We ran r2SCAN on BeZnSe2 [Pna21] and found that its cell volume V (16 atoms) is 316.5 Å³. We ran HSE06 on BaSrAgAs [F-43m] and found that its cell volume V (16 atoms) is 490.2 Å³. When HfWSe2Te2 [P-6m2] is calculated with r2SCAN+rVV10, the cell volume V (6 atoms) is 150.3 Å³ and the volume per atom is 25.04 Å³. We ran PBE0 on Al2CS [P-4m2] and found that its cell volume V is 60.43 Å³ and its number of atoms in the cell is 4. We ran PBEsol+U on Ba2TiPbO6 [P4/mmm] and found that its cell volume V is 141.3 Å³ and its number of atoms in the cell is 10. We ran PBE on SiWN2 [P3m1] and found that its cell volume V (Z = 1) is 42.30 Å³ and its volume per atom is 10.57 Å³. When Y11Rh4In9 [Cmmm] is calculated with r2SCAN, the cell volume V (Z = 2) is 1165 Å³ and the volume per atom is 24.28 Å³. When Ni6GaSi [P4/mmm] is calculated with PET-OMat-S (machine-learned potential), the cell volume V is 88.41 Å³, the number of atoms in the cell is 8 and the volume per atom is 11.05 Å³. We ran PBE on hexagonal close-packed Y and found that its cell volume V is 66.12 Å³ and its number of atoms in the cell is 2. We ran PET-OMAD-S (machine-learned potential) on TaTi3V6W2 [R3m] and found that its cell volume V (hexagonal axes, Z = 3) is 539.9 Å³. When Nb3Au2 [I4/mmm] is calculated with OFR2, the cell volume V is 173.5 Å³ and the number of formula units Z is 2. When demicheleite-(Br) (BiSBr) [Pnma] is calculated with r2SCAN+D4, the cell volume V (Z = 4) is 333.1 Å³. We ran PET-OMat-S (machine-learned potential) on TaAs [I41md] and found that its cell volume V is 141.1 Å³ and its number of atoms in the cell is 8. We ran PET-MAD-S 1.6 (machine-learned potential) on Ag2Al [P2/m] and found that its cell volume V is 99.14 Å³, its number of formula units Z is 2 and its volume per atom is 16.52 Å³. We ran HSE06 on Rb2AuI [Cmcm] and found that its cell volume V (16 atoms) is 724.3 Å³. We ran r2SCAN+rVV10 on C17H21N [P-1] and found that its cell volume V is 638.0 Å³ and its number of formula units Z is 2. When HfWO5 [C2/c] is calculated with HSE06, the cell volume V (Z = 4) is 486.9 Å³ and the volume per atom is 17.39 Å³. We ran SCAN on Mn2GaN [P63/mmc] and found that its cell volume V (8 atoms) is 93.52 Å³ and its volume per atom is 11.69 Å³. We ran r2SCAN on TaNiGa [F-43m] and found that its cell volume V is 185.5 Å³ and its number of atoms in the cell is 12. We ran LDA on β-Cr2N and found that its cell volume V (9 atoms) is 82.36 Å³. When NiAuIn4 [P4/mmm] is calculated with HSE06, the cell volume V (Z = 1) is 129.1 Å³ and the volume per atom is 21.51 Å³. We ran r2SCAN on Na2Ca3Cl8 [R-3m] and found that its cell volume V (hexagonal axes, 39 atoms) is 1106 Å³. We ran rev-vdW-DF2 on SnGeO2 [P4/nmm] and found that its cell volume V (8 atoms) is 128.3 Å³ and its volume per atom is 16.04 Å³. When Cu6In2SnSb [Pmm2] is calculated with r2SCAN, the cell volume V (Z = 1) is 171.2 Å³. We ran r2SCAN+rVV10 on Hg4SiS6 [Cc] and found that its cell volume V (Z = 4) is 1022 Å³. We ran r2SCANh on Na2InIrS4 [R-3m] and found that its cell volume V (hexagonal axes) is 457.2 Å³, its number of atoms in the cell is 24 and its volume per atom is 19.05 Å³. We ran PBEsol on PbFe2F6 [P-31m] and found that its cell volume V (9 atoms) is 130.8 Å³ and its volume per atom is 14.53 Å³. When Pd2SiGe2 [R3m] is calculated with r2SCAN, the cell volume V (hexagonal axes) is 620.3 Å³ and the number of formula units Z is 6. When PdPt5GeSi5 [Pm] is calculated with PBE, the cell volume V is 180.7 Å³ and the number of formula units Z is 1. When ordered Sr0.5Ca0.5B6 [Fm-3m] is calculated with r2SCAN, the cell volume V is 577.4 Å³ and the number of atoms in the cell is 56. We ran PBE on rock-salt ZrN [Fm-3m] and found that its cell volume V (8 atoms) is 97.07 Å³. We ran PET-OMat-S+D3(BJ) (machine-learned potential) on α-MgCl2 [R-3m] and found that its cell volume V (hexagonal axes, Z = 3) is 198.4 Å³.